Simulation summary

- trigonal HgGaBr (space group P3m1): rev-vdW-DF2 (remark: without LO-TO splitting) highest phonon wavenumber at q = 0 (without LO–TO splitting) 113 cm-1
- orthorhombic SnGe5Si2 (space group Amm2): MACE-MPA-0 (machine-learned potential) (remark: without LO-TO splitting) highest phonon wavenumber at q = 0 (without LO–TO splitting) 329 cm-1
- tetragonal BaSr2AlO4F (space group I4/mcm): r2SCAN (remark: without LO-TO splitting) highest phonon wavenumber at q = 0 (without LO–TO splitting) 730 cm-1
- Pb4Cu(SO4)2(OH)6 (space group P-1): r2SCAN (remark: without LO-TO splitting) highest phonon wavenumber at q = 0 (without LO–TO splitting) 3721 cm-1
- tetragonal AuAlS2 (space group I-42d): PBEsol (remark: without LO-TO splitting) highest phonon wavenumber at q = 0 (without LO–TO splitting) 438 cm-1
- SrGa2P2 (space group P63/mmc): r2SCAN (remark: without LO-TO splitting) highest phonon wavenumber at q = 0 (without LO–TO splitting) 320 cm-1
- orthorhombic CuCo (space group Pmma): SevenNet-l3i5 (machine-learned potential) (remark: without LO-TO splitting) highest phonon wavenumber at q = 0 (without LO–TO splitting) 283 cm-1
- Mo3TiC4 (space group Cmmm): MACE-MPA-0 (machine-learned potential) (remark: without LO-TO splitting) highest phonon wavenumber at q = 0 (without LO–TO splitting) 619 cm-1